DFT results

crystal; space group; functional; energy above the ground-state hull [meV/atom]; atomization energy per atom [eV per atom]; electronic density of states at the Fermi level N(E_F) [per eV per atom]; γ_band [mJ/(mol K²)]; ρ [g cm⁻³]
rhombohedral ScZr₂NbZn₈; R3m; r2SCAN; 30; 3.12; 0.44; 12.4; 7.25